Computed values

A (10-2)-oriented surface of V4Ni2O9 (P-1) was studied in r2SCAN meta-GGA, where its surface formation energy equals 1.22 J/m^2.
UBiS4 (P2/m) was studied in r2SCAN+rVV10, where its largest magnetic moment from the spin density integrated over an atomic sphere equals 1.20 μ_B.
A (011)-oriented surface of ZrUCsTe5 (Pmma) (top layer Te, then U) was studied in r2SCAN+rVV10, where its surface formation energy equals 0.44 J/m^2.
Sr8Ge3N4 (Cc) was studied in r2SCAN+rVV10, where its ⟨q_Bader⟩(Sr) equals 1.34 e, its ⟨q_Bader⟩(Ge) equals -1.07 e and its ⟨q_Bader⟩(N) equals -1.87 e.
Si on the Al site in Al3GaSb4 (P-43m) (in the growth that favours it most) was studied in r2SCAN+rVV10 with HSE06 band edges, where its E_f(q = +1, EF = E_VBM) equals 0.06 eV, its E_f(q = 0, EF = E_VBM) equals 1.17 eV and its E_f(q = -1, EF = E_VBM) equals 2.94 eV.
Within r2SCAN+U, FeYBa2O5 (Cmc21) is found to have a ⟨q_Bader⟩(Ba) of 1.55 e, a ⟨q_Bader⟩(Y) of 2.15 e, a ⟨q_Bader⟩(Fe) of 1.72 e and a ⟨q_Bader⟩(O) of -1.39 e.
La on the Ca site in Ca4P6O19 (P-1) (site 2i at 0.19 0.01 0.63, in the growth that favours it most) was studied in r2SCAN with HSE06 band edges, where its E_f(q = +1, EF = E_VBM) equals -3.14 eV, its E_f(q = 0, EF = E_VBM) equals 2.85 eV, its E_f(q = -2, EF = E_VBM) equals 11.97 eV and its E_f(q = -3, EF = E_VBM) equals 17.15 eV.
Within r2SCAN+U, SnCoBi2O6 (P21/c) is found to have a m*h (22° off [101]) of 3.3 m_e, an effective hole mass parallel to b of 8.8 m_e and a m*h (13° off [10−1]) of 9.5 m_e.
F-43m GaP(110) on Fd-3m C(110), fit 2 was studied in r2SCAN+rVV10 with HSE06 band edges, where its band offset VBM(film) − VBM(substrate) equals 0.172 eV and its band offset CBM(film) − CBM(substrate) equals -2.92 eV.
CrMg6S8 (Fm-3m) was studied in r2SCAN meta-GGA, where its ⟨q_Bader⟩(Mg) equals 1.71 e, its ⟨q_Bader⟩(Cr) equals 1.42 e and its ⟨q_Bader⟩(S) equals -1.46 e.
PdMoNb (P4/nmm) (+2% biaxial strain in the (001) plane) was studied in TM, where its volume per atom equals 16.4 Å3/atom.
Within DD-RSH-CAM, an O vacancy in In2Ca3Si3O12 garnet (remark: further charges may be stable) is found to have an E(0/2+) - E_VBM of 4.80 eV and an E_CBM - E(0/2+) of 2.73 eV.
Within r2SCAN with spin–orbit coupling, Ag2SiTe2Se (Cmc21) (remark: The undoped crystal's own electrons and holes change the coefficient by 10 μV/K or more up to 10¹⁸ per cm³ at 600 K and up to 10¹⁹ at 900 K, and the second set's often at heavier doping and lower temperature too. Those values hang on the gap, and on giving electrons and holes the same relaxation time. r2SCAN usually makes a gap too narrow. HSE06 gives these bands a gap of 1.03 eV) is found to have an intrinsic carrier conc. (T = 600 K) of 5.6e+16 cm⁻³ and an intrinsic carrier conc. (T = 900 K) of 1.3e+18 cm⁻³.
Ga2Cu2Ba (I4/mmm) was studied in r2SCAN meta-GGA, where its calculated Eg equals 0.00 eV.
Electrons as charge carriers in Mg7SiN6 (Ibam) was studied in HSE06 with spin–orbit coupling, where its S (300 K, doping 1e+18 cm⁻³) equals -330 uV/K, its S (300 K, doping 1e+19 cm⁻³) equals -149 uV/K and its S (300 K, doping 1e+20 cm⁻³) equals -41 uV/K.
C28H32N6 (P-1) was studied in r2SCAN+rVV10 shifted to the HSE06 gap, where its zero-frequency electronic refractive index equals 1.71, its ε∞ equals 2.92, its optical constant n at 589 nm equals 1.74, its optical anisotropy Δn in the long-wavelength limit equals 0.139, its birefringence at 589 nm equals 0.153 and its Abbe no. equals 31.